Calculated properties

[r2SCAN meta-GGA] CsBaCO3F (P-6m2): effective mass of electrons = 0.56 m₀
[r2SCAN meta-GGA] Al2Ir2Mg (P4/mbm): CIELAB lightness L* = 78, CIELAB a* = -2, b* = 1, CIELAB chroma C* = 2
[RPBE] NbCaN2 (R-3m), (10-14)-oriented surface: nitrogen adsorption energy calculated with the RPBE functional = 0.99 eV
[r2SCAN+D3(BJ)] Al2Te2ClI (Cm), neutral Te vacancy (site 2 of 2), 36-atom supercell, referenced to the pure elements: formation energy = 2.84 eV